Simulation summary

[r2SCAN] ScMo3B4 [Pmm2]: volume of the conventional unit cell = 86.24 Å³, number of atoms in the cell = 8